Computed values

Formula	Method	Result
P6₃/mmc Ti(0001) on a C2/c Lu₂SiO₅(111̄) substrate, coincidence cell 2	r²SCAN+rVV10	shortest distance across 1.95 Å; interface dipole 2.88 eV
Fd3̄m Si(100) on an I4/mcm TlSe(110) substrate	r²SCAN+rVV10	shortest distance across 2.26 Å; interface dipole 0.78 eV
P2₁2₁2 Pd₇Se₄(100) on a F4̄3m ZnS(100) substrate	r²SCAN+rVV10	shortest distance across 2.40 Å; interface dipole 0.0233 eV
Pm3̄n Nb₃Au(111) on a R3̄m Bi₂Te₃(0001) substrate	r²SCAN+rVV10	shortest distance across 2.86 Å
Fm3̄m NdTe(100) on a P6₃/mmc MoTe₂(0001) substrate	r²SCAN+rVV10	shortest distance across 3.22 Å; interface dipole -1.12 eV
Fm3̄m LaSe(100) on a F4̄3m GaP(100) substrate	r²SCAN+rVV10	shortest distance across 2.74 Å; interface dipole -1.90 eV
P4/mmm MnPt(001) on a P4̄m2 AlGaAs₂(001) [zincblende (100)] substrate	r²SCAN+rVV10	shortest distance across 2.64 Å
P6₃/mmc WB₂(0001) on a Fd3̄m Si(111) substrate	r²SCAN+rVV10	shortest distance across 2.47 Å
Fm-3m Pd(100) on F-43m SiC(100)	r²SCAN+rVV10	shortest distance across 1.94 Å; interface dipole -1.42 eV
Pnma Co₂Si(001) on a Pnma MoO₃(100) substrate	r²SCAN+rVV10	shortest distance across 1.69 Å; interface dipole -1.79 eV
P6₃/mmc NiAs(101̄0) on a Pnma YAlO₃(100) substrate	r²SCAN+rVV10	shortest distance across 2.93 Å; interface dipole -0.495 eV
Cmc2₁ WP₂(010) on a Pm3̄m K₃AuO(110) substrate	r²SCAN+rVV10	shortest distance across 3.29 Å; interface dipole 2.98 eV
P3̄m1 Ag₂BaS₂(0001) on a Fd3̄m C(111) substrate	r²SCAN+rVV10	shortest distance across 2.05 Å
I4̄2d MgGeAs₂(001) on a Fm3̄m LaP(100) substrate	r²SCAN+rVV10	shortest distance across 2.28 Å
Cmcm ZrSi₂(010) on a P2₁/c SrNb₂O₆(010) substrate	r²SCAN+rVV10	shortest distance across 2.04 Å; interface dipole 0.01 eV
Fd3̄m Si(111) on a P6₃/mmc MoSe₂(0001) substrate	r²SCAN+rVV10	shortest distance across 2.58 Å
Pm3̄m TiRu(100) on a P4₂/mnm SnO₂(100) substrate, coincidence cell 2	r²SCAN+rVV10	shortest distance across 1.87 Å; interface dipole -2.09 eV
R3c LiNbO₃(112̄0) on an I4/mmm Ba₂HfS₄(101) substrate	r²SCAN+rVV10	shortest distance across 1.99 Å
C2/m NbSb₂(001) on a Pmc2₁ AlGaN₂(100) [wurtzite (11-20)] substrate	r²SCAN+rVV10	shortest distance across 2.10 Å; interface dipole -0.737 eV
Fm-3m SrO(100) on P63mc AlN(11-20)	r²SCAN+rVV10	shortest distance across 1.95 Å
Fm3̄m Al(111) on a F4̄3m BAs(110) substrate	r²SCAN+rVV10	shortest distance across 2.24 Å; interface dipole -0.939 eV
R3̄m PtCoO₂(0001) on a Pnma CaZrO₃(010) substrate	r²SCAN+rVV10	shortest distance across 2.05 Å; interface dipole 1.18 eV
P4/mmm MnPd(101) on Cmc21 Mg2PN3(100)	r²SCAN+rVV10	shortest distance across 2.08 Å; interface dipole 2.15 eV
Fd3̄m YPt₂(100) on a C2/c Y₂MoO₆(010) substrate, coincidence cell 3	r²SCAN+rVV10	shortest distance across 2.14 Å; interface dipole -0.389 eV
P-62m Pd2Si(10-10) on P21212 Pd7Se4(110)	r²SCAN+rVV10	shortest distance across 2.32 Å
Cmcm ScGe2(010) on Cmce P(010)	r²SCAN+rVV10	shortest distance across 2.66 Å; interface dipole -1.52 eV
Im3̄m Na(110) on a Cc Cu₂SiSe₃(010) substrate	r²SCAN+rVV10	shortest distance across 2.87 Å; interface dipole -1.30 eV
Fd3̄m C(110) on a F4̄3m BeSe(110) substrate	r²SCAN+rVV10	shortest distance across 1.76 Å
Fm3̄m CoSi₂(110) on a Fm3̄m CsF(110) substrate	r²SCAN+rVV10	shortest distance across 1.89 Å; interface dipole 1.92 eV
P6₃/mmc NbSe₂(0001) on an I4/mmm Na₂HgO₂(110) substrate	r²SCAN+rVV10	shortest distance across 3.12 Å; interface dipole 0.935 eV
P4₂/mnm MoO₂(101) on a F4̄3m AlAs(110) substrate	r²SCAN+rVV10	shortest distance across 1.74 Å; interface dipole -1.40 eV
Fm3̄m TiN(100) on an I4̄2d AgInSe₂(110) substrate	r²SCAN+rVV10	shortest distance across 2.58 Å; interface dipole -2.30 eV